DFT results

According to PBEsol+DMFT, CoW in P-1 has a coefficient of the T-linear term in the electronic heat capacity of 4.698 mJ/(mol K²).

According to PBEsol+DMFT, Ti2LaBaO6 in P4/mmm (at 20 GPa) has a coefficient of the T-linear term in the electronic heat capacity of 9.45 mJ/(mol K²).

At the PBEsol+DMFT level, AlMo2 in I4/mmm shows a coefficient of the T-linear term in the electronic heat capacity of 7.677 mJ/(mol K²).

According to PBEsol+DMFT, Rh4MnTi5 in P4/mmm has a coefficient of the T-linear term in the electronic heat capacity of 19.61 mJ/(mol K²).

At the PBEsol+DMFT level, NbHfPbCaO6 in P4/nmm shows a coefficient of the T-linear term in the electronic heat capacity of 15.19 mJ/(mol K²).

At the PBEsol+DMFT level, Nb2VFe in P4/mmm shows a coefficient of the T-linear term in the electronic heat capacity of 10.440 mJ/(mol K²).

According to PBEsol+DMFT, W2MoCrN4 in P-6 has a coefficient of the T-linear term in the electronic heat capacity of 16.248 mJ/(mol K²).

At the PBEsol+DMFT level, Zn2NiSc3 in P2/m shows a coefficient of the T-linear term in the electronic heat capacity of 10.554 mJ/(mol K²).

According to PBEsol+DMFT, MoPtO4 in P2/c has a coefficient of the T-linear term in the electronic heat capacity of 6.966 mJ/(mol K²).

At the PBEsol+DMFT level, CuTiSb(001) in I4/mmm (13.4 Å thick layer) shows a coefficient of the T-linear term in the electronic heat capacity of 6.729 mJ/(mol K²).

According to PBEsol+DMFT, CoAg2Ni6Cu6 in Fmm2 (at 4 GPa) has a coefficient of the T-linear term in the electronic heat capacity of 154.7 mJ/(mol K²).

According to PBEsol+DMFT, VSn2S2Se4 in C2/m has a coefficient of the T-linear term in the electronic heat capacity of 37.449 mJ/(mol K²).

At the PBEsol+DMFT level, FeCrB2 in Amm2 shows a coefficient of the T-linear term in the electronic heat capacity of 47.64 mJ/(mol K²).

According to PBEsol+DMFT, CoTa2 in I4/mcm (uniaxial strain ∥ [110]: -3%) has a coefficient of the T-linear term in the electronic heat capacity of 6.144 mJ/(mol K²).

According to PBEsol+DMFT, ZrMo3V2N6 in P3m1 has a coefficient of the T-linear term in the electronic heat capacity of 18.47 mJ/(mol K²).

At the PBEsol+DMFT level, WNb(111) in Fd-3m (7.4 Å thick layer) shows a coefficient of the T-linear term in the electronic heat capacity of 5.258 mJ/(mol K²).